{"formula": "YNi6Si4", "sg": "P-6m2, #187", "xc": "r2SCAN meta-GGA", "permittivity at 633 nm (ε1)": 2.2, "permittivity at 633 nm (ε2)": 18}
{"formula": "Rb3Ag2CaF9", "sg": "P-3m1, #164", "xc": "r2SCAN meta-GGA", "mean Bader charge (Rb) [e]": 0.91, "mean Bader charge (Ag) [e]": 1.24, "mean Bader charge (Ca) [e]": 1.65, "mean Bader charge (F) [e]": -0.76}
{"formula": "VO(SeO3)", "sg": "P2_1/c, #14", "xc": "r2SCAN+U shifted to the HSE06 gap", "refractive index at long wavelengths": 2.02, "electronic permittivity": 4.08, "refractive index at 589 nm": 2.07, "birefringence at long wavelengths": 0.146, "birefringence at 589 nm": 0.157, "Abbe number": 28}
{"formula": "AlOCl on phosphorene", "xc": "r2SCAN+rVV10 with HSE06 band edges", "remark": "this method failed a lab check: barrier for holes", "hole barrier from the lower sheet into the upper [eV]": 3.52}
{"formula": "Y11FeAl20O48", "sg": "F222, #22", "xc": "r2SCAN meta-GGA", "formation energy [eV per atom]": -3.49}
{"formula": "BaAg2AuIn", "sg": "Imm2, #44", "xc": "r2SCAN meta-GGA", "colour CIELAB (L*)": 84, "colour CIELAB (a*)": 3, "colour CIELAB (b*)": 7, "colour CIELAB (C*)": 8}
{"formula": "SrAg2Au", "sg": "Cmcm, #63", "xc": "r2SCAN meta-GGA", "field gradient Vzz (Sr) [×10²¹ V/m²]": 3.92, "field gradient's asymmetry (Sr)": 0.04, "quadrupole coupling size (Sr) [MHz]": 28.9, "highest NQR line (Sr) [MHz]": 4.81, "field gradient Vzz (Ag) [×10²¹ V/m²]": 2.23, "field gradient's asymmetry (Ag)": 0.37}
{"formula": "Ir2Pb3", "sg": "P-3m1, #164", "xc": "OFR2", "density of states within about 0.4 eV of the Fermi level [states/eV per atom]": 0.495}